Calculated properties

r²SCAN gives orthorhombic LaPdSn3 (Pmn2_1, No. 31) a calculated energy gap including spin-orbit interaction of 0.00 eV.

r2SCANh predicts that tetragonal Ga16Ge8OS7 (I-4, No. 82) has a calculated energy gap including spin-orbit interaction of 1.10 eV, a mass per unit volume of 4.73 g/cm3 and a decomposition energy (negative if stable) of 61 meV atom⁻¹.

r²SCAN predicts that Hf3Ni (Pm-3n) has a calculated energy gap including spin-orbit interaction of 0.00 eV.

r²SCAN predicts that tetragonal CoPt6Zn (P4/mmm, No. 123) has a calculated energy gap including spin-orbit interaction of 0.00 eV.